Simulation summary

| Formula | Space group | Theory | Isotropic aggregate VS [km s⁻¹] | Debye temperature ΘD from the average sound velocity [K] |
|---|---|---|---|---|
| Cs2RbBi3Te2SSe3 | P1 | PET-OMat-S (machine-learned potential) | 1.583 | 158.5 |
| Hf3ZrIr4As4 | P-43m | BEEF-vdW | 2.154 | 267.9 |
| hafnium zirconium titanium germanide (Hf3ZrTi2Ge3) | Amm2 | MACE-MPA-0 (machine-learned potential) | 2.726 | 344.1 |
| La8SbPTe6 | C2/m | PET-MAD-S 1.6 (machine-learned potential) | 2.063 | 213.2 |
| BaMgH2O2At2 | Cm | PBEsol | 1.101 | 129.3 |
| rubidium lanthanum yttrium oxide (Rb2LaYO4) | P2/m | PBEsol | 2.840 | 359.0 |
| Na3GaP2O8 | C2/m | PBEsol | 3.645 | 540.7 |